Simulation summary

- monoclinic MgPd3P (space group P21/c, #14): r2SCAN meta-GGA E_hull 64 meV/atom, E_coh 4.07 eV/atom, DOS at EF 0.43 per eV per atom, band-structure Sommerfeld coefficient γ_band 5.10 mJ/(mol K²), calculated density 7.90 g/cm^3
- V3Cr2Ga (space group P4/mmm): r2SCAN meta-GGA E_hull 87 meV/atom, E_coh 4.07 eV/atom, DOS at EF 0.68 per eV per atom, band-structure Sommerfeld coefficient γ_band 9.66 mJ/(mol K²), calculated density 6.79 g/cm^3
- orthorhombic BaNi2Si2 (space group Cmcm, #63): r2SCAN meta-GGA E_hull 0.0 meV/atom, E_coh 4.73 eV/atom, DOS at EF 0.31 per eV per atom, band-structure Sommerfeld coefficient γ_band 3.70 mJ/(mol K²), calculated density 5.23 g/cm^3
- Ti3NbCo2 (space group P4/mmm): r2SCAN meta-GGA E_hull 29 meV/atom, E_coh 5.23 eV/atom, DOS at EF 0.68 per eV per atom, band-structure Sommerfeld coefficient γ_band 9.60 mJ/(mol K²), calculated density 6.64 g/cm^3
- tetragonal ScMg2ZrAg2Au2 (space group P-4m2, #115): r2SCAN meta-GGA E_hull 3 meV/atom, E_coh 3.69 eV/atom, DOS at EF 0.60 per eV per atom, band-structure Sommerfeld coefficient γ_band 11.28 mJ/(mol K²), calculated density 8.84 g/cm^3, formation energy per atom including spin-orbit coupling -0.490 eV/atom
- tetragonal SrCu2Al2 (space group I4/mmm, #139): r2SCAN meta-GGA E_hull 69 meV/atom, E_coh 3.60 eV/atom, DOS at EF 0.49 per eV per atom, band-structure Sommerfeld coefficient γ_band 5.80 mJ/(mol K²), calculated density 4.67 g/cm^3
- rhombohedral Sr3BiO6 (space group R-3, #148): r2SCAN meta-GGA E_hull 111 meV/atom, E_coh 4.63 eV/atom, DOS at EF 0.63 per eV per atom, band-structure Sommerfeld coefficient γ_band 14.8 mJ/(mol K²), calculated density 5.73 g/cm^3, formation energy per atom including spin-orbit coupling -2.113 eV/atom
- cubic SrLaPt4 (space group F-43m, #216): r2SCAN meta-GGA E_hull 0.0 meV/atom, E_coh 5.80 eV/atom, DOS at EF 0.75 per eV per atom, band-structure Sommerfeld coefficient γ_band 10.62 mJ/(mol K²), calculated density 14 g/cm^3, formation energy per atom including spin-orbit coupling -1.027 eV/atom
- monoclinic BaCrS3 (space group Cm, #8): r2SCAN meta-GGA E_hull 91 meV/atom, E_coh 4.32 eV/atom, DOS at EF 0.62 per eV per atom, band-structure Sommerfeld coefficient γ_band 7.35 mJ/(mol K²), calculated density 4.25 g/cm^3
- tetragonal Ir2ZnGa2 (space group P4/mbm, #127): r2SCAN meta-GGA E_hull 66 meV/atom, E_coh 4.66 eV/atom, DOS at EF 0.26 per eV per atom, band-structure Sommerfeld coefficient γ_band 3.05 mJ/(mol K²), calculated density 13.16 g/cm^3, formation energy per atom including spin-orbit coupling -0.357 eV/atom
- orthorhombic La5P4Te (space group Immm, #71): r²SCAN+rVV10 E_hull 20 meV/atom, E_coh 5.63 eV/atom, DOS at EF 0.23 per eV per atom, band-structure Sommerfeld coefficient γ_band 5.3 mJ/(mol K²), calculated density 5.46 g/cm^3, formation energy per atom including spin-orbit coupling -1.848 eV/atom
- LiPd2Sn (space group Fm-3m): r2SCAN meta-GGA E_hull 0.0 meV/atom, E_coh 3.90 eV/atom, DOS at EF 0.37 per eV per atom, band-structure Sommerfeld coefficient γ_band 3.52 mJ/(mol K²), calculated density 9.02 g/cm^3, formation energy per atom including spin-orbit coupling -0.637 eV/atom